First-principles data

* tetragonal intermetallic FePd3Pt4 (space group I4/mmm): r2SCAN meta-GGA iron electric field gradient (Vzz) -1.55 ×10²¹ V/m², quadrupole asymmetry parameter for iron 0.00
* Rb3NaAg2Sb2 (space group Pm): r²SCAN+rVV10 sodium electric field gradient (Vzz) 0.51 ×10²¹ V/m², quadrupole asymmetry parameter for sodium 0.02, magnitude of e²qQ/h at the Na site 1.29 MHz, highest zero-field quadrupole resonance frequency of the Na nuclei 0.647 MHz, silver electric field gradient (Vzz) -18.8 ×10²¹ V/m², quadrupole asymmetry parameter for silver 0.21
* trigonal SrCo2F6 (strontium cobalt fluoride) (space group P-31m): r²SCAN+U strontium electric field gradient (Vzz) -3.08 ×10²¹ V/m², quadrupole asymmetry parameter for strontium 0.00, magnitude of e²qQ/h at the Sr site 22.7 MHz, highest zero-field quadrupole resonance frequency of the Sr nuclei 3.78 MHz, cobalt electric field gradient (Vzz) 9.66 ×10²¹ V/m², quadrupole asymmetry parameter for cobalt 0.00
* hexagonal Nd3NiGaS7 (neodymium nickel gallium sulfide) (space group P63): r2SCAN meta-GGA nickel electric field gradient (Vzz) 1.06 ×10²¹ V/m², quadrupole asymmetry parameter for nickel 0.00, magnitude of e²qQ/h at the Ni site 4.16 MHz, highest zero-field quadrupole resonance frequency of the Ni nuclei 2.08 MHz, gallium electric field gradient (Vzz) -0.24 ×10²¹ V/m², quadrupole asymmetry parameter for gallium 0.00
* orthorhombic YAuOTe (space group Cmme): r2SCAN meta-GGA tellurium electric field gradient (Vzz) 41.0 ×10²¹ V/m², quadrupole asymmetry parameter for tellurium 0.77
* monoclinic Nb4Mo2Ga3C3 (niobium molybdenum gallium carbide) (space group C2/c): r2SCAN meta-GGA molybdenum electric field gradient (Vzz) -1.20 ×10²¹ V/m², quadrupole asymmetry parameter for molybdenum 0.41, magnitude of e²qQ/h at the Mo site 0.637 MHz, highest zero-field quadrupole resonance frequency of the Mo nuclei 0.185 MHz
* orthorhombic Ca2Fe2O5 (calcium iron oxide) (space group Pbam): r²SCAN+U calcium electric field gradient (Vzz) 3.21 ×10²¹ V/m², quadrupole asymmetry parameter for calcium 0.32, magnitude of e²qQ/h at the Ca site 3.17 MHz, highest zero-field quadrupole resonance frequency of the Ca nuclei 0.672 MHz, iron electric field gradient (Vzz) 5.02 ×10²¹ V/m², quadrupole asymmetry parameter for iron 0.58
* monoclinic Ag3Sc2GeSe6 (space group C2/m): r2SCAN meta-GGA scandium electric field gradient (Vzz) 0.43 ×10²¹ V/m², quadrupole asymmetry parameter for scandium 0.23, magnitude of e²qQ/h at the Sc site 2.30 MHz, highest zero-field quadrupole resonance frequency of the Sc nuclei 0.490 MHz, germanium electric field gradient (Vzz) -1.03 ×10²¹ V/m², quadrupole asymmetry parameter for germanium 0.72
* tetragonal intermetallic YThPt6 (space group P4/mmm): r2SCAN meta-GGA yttrium electric field gradient (Vzz) -0.22 ×10²¹ V/m², quadrupole asymmetry parameter for yttrium 0.00, quadrupole asymmetry parameter for thorium 0.00
* triclinic C6H9CdCl2N3S (space group P-1): r²SCAN+rVV10 cadmium electric field gradient (Vzz) 4.78 ×10²¹ V/m², quadrupole asymmetry parameter for cadmium 0.76, sulfur electric field gradient (Vzz) 20.5 ×10²¹ V/m², quadrupole asymmetry parameter for sulfur 0.34, magnitude of e²qQ/h at the S site 34.4 MHz, highest zero-field quadrupole resonance frequency of the S nuclei 17.5 MHz
* La2Zr3Si4 (space group P21/c): r2SCAN meta-GGA lanthanum electric field gradient (Vzz) 12.4 ×10²¹ V/m², quadrupole asymmetry parameter for lanthanum 0.40, magnitude of e²qQ/h at the La site 61.8 MHz, highest zero-field quadrupole resonance frequency of the La nuclei 13.0 MHz
* triclinic C19H13ClN2O2 (space group P-1): r²SCAN+rVV10 chlorine electric field gradient (Vzz) 33.7 ×10²¹ V/m², quadrupole asymmetry parameter for chlorine 0.10, magnitude of e²qQ/h at the Cl site 66.7 MHz, highest zero-field quadrupole resonance frequency of the Cl nuclei 33.4 MHz